Computed values

SrTiSi2O7 in Cmcm, no. 63 by r2SCAN+D3(BJ)-ATM => volume of the unit cell 543.2 Å³, number of formula units Z 4, volume per atom 12.35 Å³
double perovskite La2FeCoO6 in R-3, no. 148 by hybrid DFT (HSE06) => volume of the unit cell (hexagonal axes) 342.2 Å³, number of formula units Z 3
Mn8O13F3 in P1, no. 1 by r2SCAN+U => volume of the unit cell 235.9 Å³, number of atoms in the cell 24
In2Sn in C2/m, no. 12 by DFT (r2SCAN) => volume of the unit cell 321.2 Å³, number of formula units Z 4
CdZn2STeSe in I2_12_12_1, no. 24 by Stillinger-Weber (force field) => volume of the unit cell (Z = 4) 571.4 Å³
rock salt CaSe in Fm-3m, no. 225 by HISS => volume of the unit cell (Z = 4) 209.4 Å³, volume per atom 26.18 Å³
ordered GaP0.25As0.5Sb0.25 in R3m, no. 160 by DFT (PBEsol) => volume of the unit cell (hexagonal axes, 24 atoms) 561.9 Å³
BaAu4Sb2 in R-3m, no. 166 by DFT (PBE) => volume of the unit cell (hexagonal axes) 533.7 Å³, number of formula units Z 3
RbZn4SbTe3O16 in P2/m by DFT (PBEsol) => volume of the unit cell (Z = 2) 677.0 Å³
Pt5C2O2Cl10 in Cm, no. 8 by r2SCAN+D4 => volume of the unit cell (Z = 2) 887.7 Å³, volume per atom 23.36 Å³
ordered Cs0.5Rb0.5SnP in Pmc2_1, no. 26 by DFT (r2SCAN) => volume of the unit cell 414.5 Å³, number of atoms in the cell 12
Cs3CuMn2Cl9 in C2/m, no. 12 by r2SCAN+U+rVV10 => volume of the unit cell 765.9 Å³, number of formula units Z 2